Simulation summary

Calculations on melt-quenched amorphous La24.4Y10.9Al10O28.5N26.3 with r2SCAN+rVV10 (remark: a learned potential made the glass) yield a phonon entropy at 300 K of 2.84 k_B per atom and a zero-point vibrational energy of 58.5 meV atom⁻¹.

With r2SCAN, we obtain for CoAl2 in Fd-3m an E_hull of 45 meV atom⁻¹, a cohesive energy of the solid of 4.36 eV atom⁻¹, an electronic DOS g(EF) of 0.50 per eV per atom, a bare Sommerfeld coefficient of 3.57 mJ/(mol K²) and a mass per unit volume of 4.79 g/cm^3.

Calculations on the (10-10) surface of Sc3CoAl3Sn2 in P-62m (6.0 Å film) with PBEsol+DMFT yield a Sommerfeld parameter γ of 19.305 mJ/(mol K²).

With r2SCAN, we obtain for CuRhO2 in P63/mmc a 50 K vibrational entropy of 6.8 J/(mol K), a 100 K vibrational entropy of 22.4 J/(mol K), a 200 K vibrational entropy of 52.4 J/(mol K), a 298 K vibrational entropy of 79.2 J/(mol K), a 600 K vibrational entropy of 138.0 J/(mol K) and a 1000 K vibrational entropy of 186.4 J/(mol K).